Computed values

[r2SCAN] Ba3Sc2TeO9 (space group #186), evaluated at temperature T = 300 K: lattice thermal conductivity along the a axis = 2.3 W/(m·K), lattice thermal conductivity along [010] = 2.3 W/(m·K), κL,c = 1.7 W/(m·K)
[r2SCAN] CdSiN2 (space group #33), evaluated at temperature T = 300 K: lattice heat conductivity = 27 W/(m·K), lattice contribution to thermal conductivity in the isotopically pure limit = 28 W/(m·K), κL at 100 nm grain size = 7.5 W/(m·K), lattice thermal diffusivity = 11 mm²/s, isochoric volumetric heat capacity = 2.32 MJ/(m³ K), heat-capacity-weighted phonon–phonon linewidth in per cent of frequency = 0.85
[r2SCAN] Ca3GeO (space group Pnma), at 300 K: lattice heat conductivity = 2.8 W/(m·K), lattice contribution to thermal conductivity in the isotopically pure limit = 2.9 W/(m·K), κL at 100 nm grain size = 2.6 W/(m·K), lattice thermal diffusivity = 1.5 mm²/s, isochoric volumetric heat capacity = 1.81 MJ/(m³ K), heat-capacity-weighted phonon–phonon linewidth in per cent of frequency = 2.4
[r2SCAN] trivanadium tetrasulfide (space group #176), evaluated at temperature T = 600 K: lattice heat conductivity = 2.6 W/(m·K), lattice contribution to thermal conductivity in the isotopically pure limit = 2.6 W/(m·K), κL at 100 nm grain size = 2.1 W/(m·K), lattice thermal diffusivity = 1.2 mm²/s, isochoric volumetric heat capacity = 2.18 MJ/(m³ K), heat-capacity-weighted phonon–phonon linewidth in per cent of frequency = 2.8
[r2SCAN+rVV10] Cs3Sr2USe6 (space group C2/m), at 300 K: lattice heat conductivity = 1.3 W/(m·K), lattice contribution to thermal conductivity in the isotopically pure limit = 1.3 W/(m·K), κL at 100 nm grain size = 1.0 W/(m·K), lattice thermal diffusivity = 1.2 mm²/s, isochoric volumetric heat capacity = 1.16 MJ/(m³ K), heat-capacity-weighted phonon–phonon linewidth in per cent of frequency = 1.7
[r2SCAN+rVV10] Ta2Sb2S7 (space group #44), evaluated at temperature T = 300 K: lattice thermal conductivity along the a axis = 6.7 W/(m·K), lattice thermal conductivity along [010] = 1.9 W/(m·K), κL,c = 0.91 W/(m·K)
[r2SCAN] lanthanum monosilicate (space group #15), evaluated at temperature T = 300 K: lattice thermal conductivity along the a axis = 1.6 W/(m·K), lattice thermal conductivity along [010] = 1.9 W/(m·K), κL,c = 1.9 W/(m·K)
[r2SCAN] AlB2-type CrB2 (space group P6/mmm), at 300 K (remark: metallic, and in good metals electrons carry most of the heat; the lattice part leaves out scattering by electrons, so may be too high): lattice heat conductivity = 82 W/(m·K), lattice contribution to thermal conductivity in the isotopically pure limit = 91 W/(m·K), κL at 100 nm grain size = 28 W/(m·K), lattice thermal diffusivity = 25 mm²/s, isochoric volumetric heat capacity = 3.30 MJ/(m³ K), heat-capacity-weighted phonon–phonon linewidth in per cent of frequency = 0.62; vs observed: thermal conductivity = 32 W/(m K) (hexagonal)
[r2SCAN] Hf2FeNiBi2 (space group #122), evaluated at temperature T = 600 K: lattice thermal conductivity along the a axis = 7.7 W/(m·K), lattice thermal conductivity along [010] = 7.7 W/(m·K), κL,c = 7.6 W/(m·K)
[r2SCAN] CuSnF6 (space group #2), evaluated at temperature T = 300 K: lattice thermal conductivity along the a axis = 4.2 W/(m·K), lattice thermal conductivity along [010] = 3.4 W/(m·K), κL,c = 5.4 W/(m·K)
[r2SCAN+U] CoIrAsO6 (space group #163), evaluated at temperature T = 300 K: lattice heat conductivity = 10 W/(m·K), lattice contribution to thermal conductivity in the isotopically pure limit = 10 W/(m·K), κL at 100 nm grain size = 5.9 W/(m·K), lattice thermal diffusivity = 3.5 mm²/s, isochoric volumetric heat capacity = 2.91 MJ/(m³ K), heat-capacity-weighted phonon–phonon linewidth in per cent of frequency = 1.4
[r2SCAN+rVV10] Cs2PdI2Br4 (space group #139), evaluated at temperature T = 300 K: lattice heat conductivity = 0.45 W/(m·K), lattice contribution to thermal conductivity in the isotopically pure limit = 0.45 W/(m·K), κL at 100 nm grain size = 0.42 W/(m·K), lattice thermal diffusivity = 0.39 mm²/s, isochoric volumetric heat capacity = 1.16 MJ/(m³ K), heat-capacity-weighted phonon–phonon linewidth in per cent of frequency = 6.8
[r2SCAN] Ti2O(PO4)2 (space group #12), evaluated at temperature T = 300 K: lattice heat conductivity = 4.9 W/(m·K), lattice contribution to thermal conductivity in the isotopically pure limit = 5.0 W/(m·K), κL at 100 nm grain size = 3.9 W/(m·K), lattice thermal diffusivity = 2.1 mm²/s, isochoric volumetric heat capacity = 2.34 MJ/(m³ K), heat-capacity-weighted phonon–phonon linewidth in per cent of frequency = 2.2
[r2SCAN+rVV10] α-As2Te3 (space group C2/m), at 300 K: lattice thermal conductivity along the a axis = 0.57 W/(m·K), lattice thermal conductivity along [010] = 2.3 W/(m·K), κL,c = 0.96 W/(m·K); vs observed: thermal conductivity = 0.025 W/(cm K) (300 K, lattice part), thermal conductivity = 2.5 W/(m K) (298 K)
[r2SCAN] TbVO4 (space group I41/amd), at 600 K: lattice thermal conductivity along the a axis = 3.9 W/(m·K), lattice thermal conductivity along [010] = 3.9 W/(m·K), κL,c = 5.0 W/(m·K)
[r2SCAN] gallium mononitride (space group #136), evaluated at temperature T = 300 K: lattice thermal conductivity along the a axis = 140 W/(m·K), lattice thermal conductivity along [010] = 140 W/(m·K), κL,c = 180 W/(m·K); vs observed: GaN (P63mc): thermal conductivity = 2 W/(cm K) (single crystal, 1e+18 carriers per cm³, in the basal plane, 298 K, n-type, laser flash), thermal conductivity = 200 W/(m K) (along c)
[r2SCAN+rVV10] niobium oxide trifluoride (space group #63), evaluated at temperature T = 300 K: lattice heat conductivity = 4.6 W/(m·K), lattice contribution to thermal conductivity in the isotopically pure limit = 4.6 W/(m·K), κL at 100 nm grain size = 4.2 W/(m·K), lattice thermal diffusivity = 1.8 mm²/s, isochoric volumetric heat capacity = 2.58 MJ/(m³ K), heat-capacity-weighted phonon–phonon linewidth in per cent of frequency = 4.2
[r2SCAN] FeRuTe4 (space group #10), evaluated at temperature T = 600 K: lattice heat conductivity = 8.9 W/(m·K), lattice contribution to thermal conductivity in the isotopically pure limit = 9.3 W/(m·K), κL at 100 nm grain size = 6.0 W/(m·K), lattice thermal diffusivity = 4.8 mm²/s, isochoric volumetric heat capacity = 1.84 MJ/(m³ K), heat-capacity-weighted phonon–phonon linewidth in per cent of frequency = 0.81
[r2SCAN] ZnBeS2 (space group #122), evaluated at temperature T = 300 K: lattice heat conductivity = 21 W/(m·K), lattice contribution to thermal conductivity in the isotopically pure limit = 22 W/(m·K), κL at 100 nm grain size = 6.8 W/(m·K), lattice thermal diffusivity = 11 mm²/s, isochoric volumetric heat capacity = 2.02 MJ/(m³ K), heat-capacity-weighted phonon–phonon linewidth in per cent of frequency = 0.62
[r2SCAN+U] MnAuO3 (space group #11), evaluated at temperature T = 300 K: lattice heat conductivity = 24 W/(m·K), lattice contribution to thermal conductivity in the isotopically pure limit = 24 W/(m·K), κL at 100 nm grain size = 13 W/(m·K), lattice thermal diffusivity = 10 mm²/s, isochoric volumetric heat capacity = 2.38 MJ/(m³ K), heat-capacity-weighted phonon–phonon linewidth in per cent of frequency = 0.88
[r2SCAN] Li8PtO6 (space group #148), evaluated at temperature T = 300 K: lattice thermal conductivity along the a axis = 4.9 W/(m·K), lattice thermal conductivity along [010] = 4.9 W/(m·K), κL,c = 5.8 W/(m·K)
[r2SCAN+rVV10] dilead trioxide (space group #148), evaluated at temperature T = 300 K: lattice thermal conductivity along the a axis = 4.6 W/(m·K), lattice thermal conductivity along [010] = 4.6 W/(m·K), κL,c = 1.4 W/(m·K)
[r2SCAN] Ag2BeSnS4 (space group #121), evaluated at temperature T = 300 K: lattice thermal conductivity along the a axis = 1.3 W/(m·K), lattice thermal conductivity along [010] = 1.3 W/(m·K), κL,c = 0.76 W/(m·K)
[r2SCAN] CaSc2S4 (space group #62), evaluated at temperature T = 600 K: lattice thermal conductivity along the a axis = 1.2 W/(m·K), lattice thermal conductivity along [010] = 2.7 W/(m·K), κL,c = 1.6 W/(m·K)